Simulation summary

crystal, space group, case, experimental value, functional, remark, result
Ir4Sb3Sr2Zn, P-4m2, -, -, r2SCAN, -, shortest Ir–Sb bond length 2.59 Å; shortest Ir–Zn bond length 2.60 Å; shortest Sr–Ir bond length 3.36 Å
AlHfPtRh, I-4m2, -, -, r2SCAN, -, product of resistivity and electron mean free path along the least favourable axis 57.1 ×10⁻¹⁶ Ω m²
KOH, Cmc21, -, -, r2SCAN, -, 3p orbital population per K atom (occupied states) 6.0; band center ε_3p − E_VBM of occupied K states -11.94 eV; 2p orbital population per O atom (occupied states) 5.2; band center ε_2p − E_VBM of occupied O states -1.34 eV; 1s orbital population per H atom (occupied states) 0.3; band center ε_1s − E_VBM of occupied H states -4.23 eV
α-Li3N, -, "O-for-N substitution (O_N), sublattice concentration 1/8", -, r2SCAN, -, lattice parameter a 3.593 Å; cell length c 3.864 Å; mean dopant-site bond length (CN = 8) 2.083 Å
Al2BiSb, I-42d, -, -, r2SCAN+rVV10 and r2SCAN, -, elastic modulus c11 78.4 GPa; elastic modulus c12 38.6 GPa; elastic modulus c13 38.7 GPa; elastic modulus c33 78.4 GPa; elastic modulus c44 37.5 GPa; elastic modulus c66 37.4 GPa
Ba2Hf3O8, C2/m, "F on O's site, site 8j at 0.09 0.22 0.89, in the growth that favours it most", -, r2SCAN with HSE06 band edges, -, energy of defect formation with the Fermi level at the gap centre -1.28 eV
Fr3HI2, P-3m1, -, -, r2SCAN+rVV10, -, in-plane (ab) hole effective mass 7.5 m_0
Gd3Cu2CmO8, P4mm, -, -, r2SCAN, -, total magnetization 0.00 μB per formula unit
In6Mg2Sr, Immm, -, -, r2SCAN, -, imaginary part of the interband dielectric function at 0.5 eV 38; imaginary part of the interband dielectric function at 0.75 eV 27; imaginary part of the interband dielectric function at 1 eV 24; imaginary part of the interband dielectric function at 1.25 eV 30; imaginary part of the interband dielectric function at 1.5 eV 41; imaginary part of the interband dielectric function at 2 eV 30
BaMgZn2F8, P-1, electrons, -, r2SCAN + SOC, -, thermopower at 600 K for a doping level of 1e+18 cm⁻³ -508 μV/K; thermopower at 600 K for a doping level of 1e+19 cm⁻³ -312 μV/K; thermopower at 600 K for a doping level of 1e+20 cm⁻³ -134 μV/K
Dy3GaNiS7, P63, -, -, HSE06, -, electronic dielectric constant 6.59; refr. index 2.57; birefringence Δn 0.057; below-bandgap Fresnel reflectance 0.193; electronic polarizability volume 37.7 Å³ per formula unit
Na2NiAlO4, P2/m, -, -, r2SCAN+U, -, a-axis hole effective mass 0.95 m_0; hole effective mass along b 3.5 m_0; hole effective mass perpendicular to the ab plane 24 m_0
hafnium disulfide/CdPSe3 heterobilayer, -, -, -, HSE06 with r2SCAN's spin-orbit shift, -, calculated bandgap of CdPSe3 2.368 eV; calculated bandgap of HfS2 2.007 eV
Cl8Cs3Np, Cc, -, -, r2SCAN+U, -, energy above the convex hull 107 meV atom⁻¹; density 3.68 g/cc
InAlPAs, P3m1, +1.5% uniaxial strain along [1-100], -, PBEsol, -, hole conductivity effective mass (directional harmonic mean) 0.174 m_0; strain energy 1.462 meV atom⁻¹; uniaxial normal stress (compression negative) 1.390 GPa
alpha-HgS, -, -, band gap = 2.1 eV (red form), HSE06+D3, doubtful: two programs disagree under rev-vdW-DF2, calculated smallest direct gap 2.611 eV
CdS3Se2Zn4, R3m, -, -, PBEsol, -, hole conductivity effective mass (directional harmonic mean) 0.388 m_0; isotropic shear modulus μ (Hill approximation) 27.24 GPa; Hill-averaged Young's modulus 72.06 GPa; elastic constant C11 104.2 GPa; elastic constant C12 50.65 GPa
Ga2In, I4/mmm, -, -, r2SCAN, -, unscreened Drude plasma energy 10.83 eV; unscreened plasma energy (minimum over polarisation directions) 9.65 eV; position of the lowest plasmon resonance 12.51 eV; −Re(ε)/Im(ε) at a wavelength of 633 nm 2.8; total solar absorptance of an opaque surface 9 %; fraction of daylight transmitted by a 10-nm-thick film 10 %
Be2Ni3Zn2, I4/mmm, -, -, r2SCAN, -, elastic shear modulus 83 GPa; tensile modulus 213 GPa
Cs4AuSn3, I-4, -, -, r2SCAN, -, cell volume per atom 44.9 Å³ per atom
NiO6RbS2, R-3, -, -, HSE06, -, max abs(m) in Ni atomic spheres 1.68 μB
AsTe5Y5, C2/m, -, -, r2SCAN+rVV10, -, "plasma frequency 3.23 eV; root mean square (RMS) electron velocity on the Fermi surface 6.06 ×10⁵ m/s; interconnect figure of merit ρλ 29.6 ×10⁻¹⁶ Ω m²; ω_p,min 2.81 eV; Drude plasma energy (maximum over directions) 3.61 eV; ρλ along the most favorable axis 25.2 ×10⁻¹⁶ Ω m²"
C2HfSc3Se2, P3m1, -, -, r2SCAN, -, bulk elastic modulus 134 GPa
Co5Fe, P-62m, "Ru-for-Fe substitution (Ru_Fe), sublattice concentration 1/6", -, BEEF-vdW, doubtful: it includes the strain energy of another functional's geometry, substitution energy 0.40 eV
HfTaTc2, Fm-3m, -, -, r2SCAN, -, imaginary part of the interband dielectric function at 0.5 eV 14; imaginary part of the interband dielectric function at 0.75 eV 12; imaginary part of the interband dielectric function at 1 eV 29; imaginary part of the interband dielectric function at 1.25 eV 11; imaginary part of the interband dielectric function at 1.5 eV 9.0; imaginary part of the interband dielectric function at 2 eV 15
Al2Pd9Sc, P4/mmm, -, -, r2SCAN, -, "unscreened Drude plasma energy 4.21 eV; unscreened plasma energy (minimum over polarisation directions) 3.39 eV; total solar absorptance of an opaque surface 39 %; fraction of daylight transmitted by a 10-nm-thick film 15 %; spectral width of the indefinite-permittivity range 0.00 eV; mean ε2 over 800–2500 nm (interband only, no Drude term) 36"
Bi2CaGa, P4/mmm, -, -, r2SCAN+rVV10, -, real part of the dielectric function at 633 nm -21; Im(ε) at 633 nm 19
Au5Sr5Zn2, C2/m, -, -, r2SCAN, -, average Bader charge of Sr 1.38 e; average Bader charge of Au -1.32 e; average Bader charge of Zn -0.15 e
CoInY4, C2/c, -, -, r2SCAN, -, modulus of the indium nuclear quadrupole coupling e²Qq/h 187 MHz; highest pure quadrupole resonance frequency of indium 29.7 MHz
AgC3N2H6S, P-1, holes, -, r2SCAN + SOC, -, (PF/τ)_max (300 K) 9.0 ×10¹⁰ W/(m K² s); (PF/τ)_max (600 K) 16 ×10¹⁰ W/(m K² s); (PF/τ)_max (900 K) 20 ×10¹⁰ W/(m K² s)
AgInMg2Te4, I-42m, -, -, HSE06 + SOC, -, intrinsic S at 900 K -579 μV/K
Ag6FS2, C2/m, -, -, r2SCAN, -, imaginary part of the interband dielectric function at 0.5 eV 1.0; imaginary part of the interband dielectric function at 0.75 eV 1.4; imaginary part of the interband dielectric function at 1 eV 4.1; imaginary part of the interband dielectric function at 1.25 eV 5.6; imaginary part of the interband dielectric function at 1.5 eV 7.9; imaginary part of the interband dielectric function at 2 eV 7.0